Calculated properties

WC predicts that AlB2-type BaGa₂ (space group P6/mmm) has a volume of the unit cell (Z = 1) of 84.48 Å³.

MACE-MPA-0 (machine-learned potential) predicts that LaAg2 (space group P6/mmm) has a volume of the unit cell (Z = 1) of 75.06 Å³.

SevenNet-l3i5 (machine-learned potential) gives anti-CdI2-type Ti₂O (space group P3̄m1) a volume of the unit cell (Z = 1) of 36.99 Å³ and a volume per atom of 12.33 Å³.

revPBE gives CeN (space group Fm3̄m) a volume of the unit cell of 131.1 Å³, a number of atoms in the cell of 8 and a volume per atom of 16.39 Å³.

DFT-r2SCAN gives NaH (space group P6₃/mmc) a volume of the unit cell of 65.36 Å³, a number of atoms in the cell of 4 and a volume per atom of 16.34 Å³.

DFT-PBEsol gives SrCaS₂ (space group P4/mmm) a volume of the unit cell (4 atoms) of 98.73 Å³ and a volume per atom of 24.68 Å³.

DFT-PBEsol gives Ca2PdAu (space group Immm) a volume of the unit cell (Z = 2) of 174.9 Å³.

DFT-r2SCAN predicts that W₂₄Mo₇Sn (space group Fm3̄m) has a volume of the unit cell of 2043 Å³ and a number of atoms in the cell of 128.